Calculated properties

At the r2SCAN level, a (100)-oriented surface of K₃PtO₄ [#58] (remark: perhaps lowered by a distortion) shows a surface formation energy of 0.24 J/m^2.

At the r2SCAN+rVV10 level, a (001)-oriented surface of Cs₂PSe₅ [#2] (Se termination above Cs) shows a surface formation energy of 0.27 J/m^2.

According to r2SCAN, a (21-30)-oriented surface of Zr₅Al₃C [#193] has a surface formation energy of 1.86 J/m^2.

According to PET-OMat-S (machine-learned potential), a (11-20)-oriented surface of BaYZn₂Ge₂ [#164] (slab thickness = 8.5 Å) has a surface formation energy of 0.71 J/m^2.

According to HSE06, a (100)-oriented surface of Ti₂Ga₅ [#127] (slab thickness = 13.6 Å) (remark: doubtful: it includes the strain energy of another functional's geometry) has a surface formation energy of 1.66 J/m^2.

According to r2SCAN, a (110)-oriented surface of TiMnCo [#63] has a surface formation energy of 2.24 J/m^2.

At the PBEsol level, a (11-20)-oriented surface of La₂NiCuGe₂ [#187] (slab thickness = 6.2 Å) shows a surface formation energy of 1.41 J/m^2.

According to r2SCAN, a (111)-oriented surface of Pb₂CuBS₄ [#82] (remark: perhaps lowered by a distortion) has a surface formation energy of 0.18 J/m^2.

At the r2SCAN+rVV10 level, a (012)-oriented surface of C₈H₄ClN₂OTl [#14] (H termination above 2 H (out of TlH₂), Tl (out of TlH₂) and C) shows a surface formation energy of 0.20 J/m^2.

According to r2SCAN, the (221) surface of LiPtZn3 [P213] has a surface formation energy of 1.06 J/m^2.

According to r2SCAN+rVV10, a (01-12)-oriented surface of HgSiF₆ [#148] has a surface formation energy of 0.42 J/m^2.

At the SevenNet-0 (machine-learned potential) level, a (100)-oriented surface of Ba₂Ca₂SbBiS [#107] (slab thickness = 5.2 Å) shows a surface formation energy of 0.34 J/m^2.

At the r2SCAN level, the (211) surface of KSr3Ta4O12 [Im-3] shows a surface formation energy of 1.38 J/m^2.

At the r2SCAN level, a (30-1)-oriented surface of Mn₃Pd₇ [#12] shows a surface formation energy of 1.71 J/m^2.

According to r2SCAN+rVV10, a (10-14)-oriented surface of SnGeTe₂ [#166] (SnGeTe₂ termination above SnGeTe₂) has a surface formation energy of 0.34 J/m^2.

According to PBEsol, a (10-10)-oriented surface of Mo₂GaN [#194] has a surface formation energy of 1.44 J/m^2.

At the r2SCAN level, a (101)-oriented surface of aeschynite-type CaNb₂O₆ shows a surface formation energy of 0.96 J/m^2.

According to r2SCAN, the (100) surface of PrScO3 [Pnma] has a surface formation energy of 1.34 J/m^2.

According to PBEsol, a (100)-oriented surface of LaBi₃ [#139] (slab thickness = 11.8 Å) has a surface formation energy of 0.63 J/m^2.

At the PET-OMAD-S (machine-learned potential) level, a (110)-oriented surface of BaYAgSe₃ [#63] (slab thickness = 4.0 Å) shows a surface formation energy of 0.67 J/m^2.

According to r2SCAN, a (103)-oriented surface of LaAu₂Si₂ [#139] (Au termination above Si) has a surface formation energy of 0.89 J/m^2.

According to r2SCAN, the (112) surface of Y2Pd5Zn5 [Pmmm] has a surface formation energy of 1.39 J/m^2.

At the r2SCAN level, the (100) surface of Zn7Be24GeTe32 [Cm] shows a surface formation energy of 0.33 J/m^2.

According to HSE06, a (110)-oriented surface of TiAu₂Al [#225] (slab thickness = 4.5 Å) (remark: doubtful: it includes the strain energy of another functional's geometry) has a surface formation energy of 1.31 J/m^2.

According to r2SCAN, a (01-12)-oriented surface of Pt₃Ga₂Si₄ [#164] has a surface formation energy of 1.14 J/m^2.

According to r2SCAN, a (211)-oriented surface of La₂BeGa₂O₇ [#113] has a surface formation energy of 1.16 J/m^2.

According to r2SCAN, a (211)-oriented surface of TaV₄Tc₃ [#229] has a surface formation energy of 3.24 J/m^2.

According to r2SCAN, a (010)-oriented surface of BaAg₂TiS₄ [#23] (2 S termination above BaAg₂Ti) has a surface formation energy of 0.28 J/m^2.

According to PBEsol, a (101)-oriented surface of Sr₅AgZn₄ [#123] (slab thickness = 11.2 Å) has a surface formation energy of 0.75 J/m^2.

According to r2SCAN+rVV10, a (001)-oriented surface of Ba₃ThTe₇ [#44] (remark: may be polar) has a surface formation energy of 0.49 J/m^2.

According to PBEsol, the (114) surface of Nb12InSn3 [Pmmm] has a surface formation energy of 2.08 J/m^2.

At the r2SCAN+rVV10 level, a (001)-oriented surface of Na₂AgAs [#63] shows a surface formation energy of 0.69 J/m^2.